C14H10N2 (P21/c) / r²SCAN+D3(BJ) / minimum distance from C to its nearest neighbors: 1.080 Å / distance from C to its farthest first-shell neighbor: 1.435 Å
As2Se3 (C2/m), vacancy on the selenium sublattice, lattice site 4i, frac. coords [0.47, 0, 0.71] / r²SCAN+rVV10 with HSE06 band edges (remark: further charges may be stable) / (2+/0) charge transition level above the VBM: 0.52 eV / (2+/0) charge transition level below the CBM: 0.54 eV
Mn9Ca2O13 (P-1) / r²SCAN+U / single-crystal elastic constant C45: -6.4 GPa / single-crystal elastic constant C46: -0.4 GPa / single-crystal elastic constant C56: -1.6 GPa
VNb4Si3 (C2/c), neutral vacancy on the silicon sublattice (next to 8 Nb and 2 Si), 32-atom cell, μi = μi(pure element) / PET-OMat-S (machine-learned potential) / defect formation energy: 2.9 eV
BaTlNaO3 (C2/c) / DFT-HSE06 / calculated bandgap: 2.4 eV
OsSbS (P21/c) / DFT-r2SCAN / S quadrupolar coupling constant CQ (absolute value): 4.37 MHz / highest pure quadrupole resonance frequency of sulfur: 2.39 MHz
CuPtZr4 (I422) / DFT-r2SCAN (remark: metallic, and in good metals electrons carry most of the heat) / κe (Wiedemann–Franz, 300 K): 9.2 W/(m·K) / bulk modulus divided by modulus of rigidity: 5.10 / longitudinal speed of sound: 4.34 km/s / transverse elastic wave velocity vt: 1.71 km/s / average sound speed v_avg: 1.94 km/s / Debye temperature: 214 K / κ_min: 0.59 W/(m·K)
Au4AgMg5 (P4/mmm) / DFT-r2SCAN / calculated bandgap: 0.0 eV
Sc4GeTe3 (I4/mmm) / DFT-r2SCAN / lightness (L*): 66 / CIELAB a* (+ red, − green): 1 / b* coordinate in CIELAB colour space: -1 / CIELAB chroma: 1
NbScCa2O6 (C2/m) / DFT-HSE06 / calculated lowest direct bandgap: 4.73 eV / calculated electronic band gap Eg with SOC included: 4.68 eV
Hf4NbN4 (I4/m), neutral H interstitial, 36-atom cell, from the pure elements / r²SCAN+SOC (remark: doubtful: it includes the strain energy of another functional's geometry) / defect formation energy: -0.5 eV
CuAu-ordered GaInP2 (P-4m2), tin on the indium site, optimal growth conditions for forming the defect / r²SCAN with HSE06 band edges / defect formation enthalpy with the Fermi energy at midgap: 0.08 eV